Computed values

Compound & Space group & Case & Method & Remark & Result \\
\hline
monoclinic Rb$_2$KHoF$_6$ & P2$_1$/c, monoclinic & - & r²SCAN & without LO-TO splitting & top optical phonon 479 cm-1 \\
cubic HfNiPdIn & F$\bar{4}$3m, cubic & - & r²SCAN & - & reflectance (450 nm) 39 %; reflectance (550 nm) 42 %; reflectance (633 nm) 47 %; reflectance (650 nm) 46 % \\
rhombohedral WTe$_3$O$_{12}$ & R$\bar{3}$, rhombohedral & - & r²SCAN & - & net moment 0.00 μB/atom \\
ZnTi6N4 & Cmcm & (130) surface, ending in 2 Zn over 3 Ti & r²SCAN & - & work function 3.50 eV \\
LaRhTe & F-43m & - & r2SCAN and r2SCAN+rVV10 & - & largest Pockels coefficient 2.12 pm/V; largest n3r 121 pm/V; largest n3r over the permittivity along the field 5.49 pm/V; refractive index 3.855 \\
orthorhombic CaGaO(BO$_3$) & Ccc2, orthorhombic & nitrogen at the oxygen position (NO), site 8d at 0.2 0.36 0.32 & r2SCAN with HSE06 band edges & - & transition level below conduction band (+3/+2) 5.29 eV; transition level above valence band (0/-1) 2.92 eV; transition level below conduction band (0/-1) 2.94 eV \\
trigonal Rb$_3$LiSc$_2$Cl$_9$ & P$\bar{3}$m1, trigonal & - & r2SCAN+rVV10 & - & field gradient Vzz (Li) 0.00 ×10²¹ V/m²; field gradient Vzz (Sc) -1.47 ×10²¹ V/m²; field gradient's asymmetry (Sc) 0.00; quadrupole coupling size (Sc) 7.83 MHz; highest NQR line (Sc) 1.68 MHz \\
cubic LiPd$_2$Sn & Fm$\bar{3}$m, cubic & - & r²SCAN & - & states at the Fermi level 0.37 per eV per atom \\